Computed values

Calculations on full-Heusler Ni₂MnSn with PBEsol yield a volume of the conventional unit cell (Z = 4) of 211.9 Å³.
With PBEsol, we obtain for SrBi₂O₆ (space group P3̄1m, trigonal) a volume of the conventional unit cell (Z = 1) of 144.2 Å³.
With SevenNet-0 (machine-learned potential), we obtain for SrMg2Ti2O7 (space group Cm) a volume of the conventional unit cell of 278.2 Å³, a number of formula units Z of 2 and a volume per atom of 11.59 Å³.
With r²SCAN0, we obtain for Sr3Sc2O5Cl2 (space group I4/mmm) a volume of the conventional unit cell of 394.6 Å³ and a number of formula units Z of 2.
With r²SCAN+rVV10, we obtain for NaCa₂N₆ (space group I4/mmm, tetragonal) a volume of the conventional unit cell (18 atoms) of 223.7 Å³ and a volume per atom of 12.43 Å³.
With r2SCAN, we obtain for Cu2CdSiSe3S (space group Pmn21) a volume of the conventional unit cell (16 atoms) of 345.0 Å³.
Calculations on Ga₂Al₂As₃Sb (space group Cmm2, orthorhombic) with PBEsol yield a volume of the conventional unit cell of 387.5 Å³ and a number of formula units Z of 2.
With r²SCAN+rVV10, we obtain for Rb₃HgF₅ (space group C2/c, monoclinic) a volume of the conventional unit cell (Z = 4) of 686.5 Å³.
Calculations on RbCdSbF₆ (space group P312, trigonal) with r2SCAN yield a volume of the conventional unit cell (Z = 1) of 181.8 Å³.
With r2SCAN, we obtain for Sr₄Cu₄Si₇Ge (space group Cm, monoclinic) a volume of the conventional unit cell of 620.6 Å³ and a number of formula units Z of 2.
With PET-OMAD-S (machine-learned potential), we obtain for L12 Pd₃Pt a volume of the conventional unit cell (4 atoms) of 58.44 Å³.
With HSE06, we obtain for Mg₅BeSSe₅ (space group R3, rhombohedral) a volume of the conventional unit cell (hexagonal axes, 36 atoms) of 860.8 Å³.
With r²SCAN+rVV10, we obtain for HfP2S8 (space group P-4n2) a volume of the conventional unit cell of 1103 Å³ and a number of atoms in the cell of 44.
Calculations on magnesium zirconium trioxide (space group P4mm, tetragonal) with SevenNet-0 (machine-learned potential) yield a volume of the conventional unit cell (5 atoms) of 73.50 Å³.
With r2SCAN, we obtain for Cs₂AsPS₆ (space group Imm2, orthorhombic) a volume of the conventional unit cell (20 atoms) of 640.0 Å³ and a volume per atom of 32.00 Å³.
With PBEsol, we obtain for TaPt₂Ni (space group I4/mmm, tetragonal) a volume of the conventional unit cell (8 atoms) of 114.3 Å³ and a volume per atom of 14.29 Å³.